Within Boltzmann equation in the hybrid HSE06, with Sr's mass set to 40.1, rhombohedral Hf7 O16 Sr2 [#148] (temperature: 300, grain: 20, mass of: Sr, mass: 40.1) is found to have an orientationally averaged κph at T = 300 K from the BTE with HSE06 force constants and an artificial mass for one element of 5.26 W m-1 K-1, a κL along the highest-κL direction with one element's mass modified (BTE, HSE06, 300 K) of 5.73 W m-1 K-1, a smallest eigenvalue of κ_lat (HSE06, phonon BTE, T = 300 K, one element's mass altered) of 5.03 W m-1 K-1, a HSE06 BTE anisotropy factor of κ_lat (max/min over directions) at T = 300 K with the mass of one atomic species changed of 1.14, a directionally averaged lattice thermal conductivity of the isotopically pure crystal at 300 K from the Boltzmann transport equation using HSE06, with an altered atomic mass for one element of 5.27 W m-1 K-1 and an average fractional linewidth Γ/ω at T = 300 K from the HSE06 phonon BTE with a fictitious mass for one atomic species of 2.32 %.
rhombohedral Ca2 Hf7 O16 [#148] (temperature: 300, mass of: Ca, mass: 87.6) was studied in Boltzmann equation in the hybrid HSE06, with Ca's mass set to 87.6, where its orientationally averaged κph at T = 300 K from the BTE with HSE06 force constants and an artificial mass for one element equals 4.28 W m-1 K-1, its κL along the highest-κL direction with one element's mass modified (BTE, HSE06, 300 K) equals 4.37 W m-1 K-1, its smallest eigenvalue of κ_lat (HSE06, phonon BTE, T = 300 K, one element's mass altered) equals 4.10 W m-1 K-1, its HSE06 BTE anisotropy factor of κ_lat (max/min over directions) at T = 300 K with the mass of one atomic species changed equals 1.07, its directionally averaged lattice thermal conductivity of the isotopically pure crystal at 300 K from the Boltzmann transport equation using HSE06, with an altered atomic mass for one element equals 4.29 W m-1 K-1 and its average fractional linewidth Γ/ω at T = 300 K from the HSE06 phonon BTE with a fictitious mass for one atomic species equals 2.98 %.
Within Boltzmann equation in the hybrid HSE06, with P's mass set to 137, monoclinic Au3 P7 Sn1 [#11] (temperature: 300, mass of: P, mass: 137.0) (remark: k-mesh untested) is found to have an orientationally averaged κph at T = 300 K from the BTE with HSE06 force constants and an artificial mass for one element of 1.69 W m-1 K-1, a κL along the highest-κL direction with one element's mass modified (BTE, HSE06, 300 K) of 2.07 W m-1 K-1, a smallest eigenvalue of κ_lat (HSE06, phonon BTE, T = 300 K, one element's mass altered) of 1.48 W m-1 K-1, a HSE06 BTE anisotropy factor of κ_lat (max/min over directions) at T = 300 K with the mass of one atomic species changed of 1.39, a directionally averaged lattice thermal conductivity of the isotopically pure crystal at 300 K from the Boltzmann transport equation using HSE06, with an altered atomic mass for one element of 1.69 W m-1 K-1 and an a-axis phonon thermal conductivity κph at T = 300 K from HSE06 Boltzmann transport with one element's mass artificially changed of 1.66 W m-1 K-1.